- Mg2Ni3Al (space group R-3m): r²SCAN nearest-neighbour Ni–Al distance 2.38 Å, nearest-neighbour Mg–Ni distance 2.79 Å